Calculated properties

formula; symmetry; method; cell volume (Z = 4) [Å³]; volume per atom [Å³]
Hf2CrN3; Fmmm; PET-OMat-S (machine-learned potential); 262.9; 10.96